Simulation summary

| formula | space group | method | result |
|---|---|---|---|
| BaRhTe | P63/mmc, hexagonal | DFT-PBE | cell volume V (Z = 2) 174.8 Å³ |
| MgAu2Zn | P4/mmm, tetragonal | DFT-PBEsol | cell volume V 64.77 Å³; number of formula units Z 1; volume per atom 16.19 Å³ |
| Au4Ga3Sb | I4/mmm, tetragonal | PET-OMat-S (machine-learned potential) | cell volume V 338.0 Å³; number of atoms in the cell 16 |
| chalcopyrite CuBSe2 | I-42d | r2SCAN+D3(BJ)-ATM | cell volume V 267.4 Å³; number of atoms in the cell 16; volume per atom 16.71 Å³ |
| rock-salt HfC | Fm-3m, cubic | DFT (r2SCAN) | cell volume V (Z = 4) 99.47 Å³ |
| Cs2HfI6 | Fm-3m | DFT-PBEsol | cell volume V (Z = 4) 1530 Å³ |
| Sc4GaTe | Pnma, orthorhombic | DFT (r2SCAN) | cell volume V 534.7 Å³; number of atoms in the cell 24 |
| Sr2AgAu3Bi4 | P-4m2 | r2SCAN+rVV10 | cell volume V (10 atoms) 276.2 Å³; volume per atom 27.62 Å³ |
| Al4PSb3 | Amm2, orthorhombic | PET-OMAD-S (machine-learned potential) | cell volume V 427.3 Å³; number of formula units Z 2 |
| Al2B2P3As | P3m1, trigonal | DFT (LDA) | cell volume V (Z = 1) 127.8 Å³; volume per atom 15.98 Å³ |
| C13H14ClNO7S | P-1, triclinic | r2SCAN+rVV10 | cell volume V (Z = 2) 751.8 Å³ |
| K2RuI6 | Fm-3m | MACE-MPA-0 (machine-learned potential) | cell volume V 1462 Å³; number of formula units Z 4; volume per atom 40.61 Å³ |
| In5SnSb2AsTe | P1, triclinic | DFT-PBEsol | cell volume V 337.5 Å³; number of formula units Z 1 |
| TaPO5 | P4/nmm | hybrid DFT (HSE06) | cell volume V (Z = 2) 166.5 Å³ |
| La2RuCuC | P4/mmm, tetragonal | SevenNet-0 (machine-learned potential) | cell volume V (Z = 1) 109.3 Å³ |
| tiemannite (HgSe) | - | DFT-PBE | cell volume V (Z = 4) 245.9 Å³ |
| Ru | R-3m, rhombohedral | SOGGA | cell volume V (hexagonal axes, 9 atoms) 119.1 Å³ |
| PbHgSeTe | P4mm | DFT-PBEsol | cell volume V 226.0 Å³; number of formula units Z 2 |
| Rb6OTe2 | Fm-3m, cubic | MACE-MPA-0 (machine-learned potential) | cell volume V 1426 Å³; number of atoms in the cell 36 |
| Fr4MnCl6 | R-3c, rhombohedral | r2SCAN+U+rVV10 | cell volume V (hexagonal axes) 2396 Å³; number of formula units Z 6 |
| Mg7Hg4 | Ibam, orthorhombic | DFT (r2SCAN) | cell volume V 950.4 Å³; number of formula units Z 4; volume per atom 21.60 Å³ |
| Na3Ag3Bi2 | R-3m | r2SCAN+rVV10 | cell volume V (hexagonal axes, 24 atoms) 624.2 Å³ |
| Pd3Ge | Pm-3m, cubic | DFT-PBE | cell volume V 60.78 Å³; number of formula units Z 1 |
| LiRh(SO4)2 | C2/m, monoclinic | DFT (r2SCAN) | cell volume V 264.5 Å³; number of formula units Z 2 |